Task: estimate the MACE-MPA-0+D3(BJ) (machine-learned potential) result for a nanosheet of In2SeS (Cm, no. 8) (2-layer stack).
Answer: energy of cleavage 0.29 J m-2

Task: estimate the optB88-vdW result for a nanosheet of 1T-titanium diselenide (1-layer-thick film).
Answer: energy of cleavage 0.41 J m-2

Task: estimate the PET-MAD-S 1.6+D3(BJ) (machine-learned potential) result for a sheet of PbI2 (P63mc) (2 layers).
Answer: energy of cleavage 0.19 J m-2

Q: What does PBE+D3 give for a nanosheet of Sn2ZnO3 (P21/m, no. 11) (1-layer-thick film)?
A: The energy of cleavage is 0.31 J m-2.

Task: estimate the LDA result for a nanosheet of PbGeCTe (R3m, no. 160) (3-layer stack).
Answer: energy of cleavage 0.41 J m-2

Task: estimate the PET-OMat-S+D3(BJ) (machine-learned potential) result for a nanosheet of W2MoS3Se3 (Cm, no. 8) (2-layer stack).
Answer: energy of cleavage 0.54 J m-2

Task: estimate the LDA result for a nanosheet of TiSnS4 (C2/m, no. 12) (2-layer stack).
Answer: energy of cleavage 0.34 J m-2

Task: estimate the LDA result for a nanosheet of Ga2TeSe (R3m, no. 160) (2-layer stack).
Answer: energy of cleavage 0.17 J m-2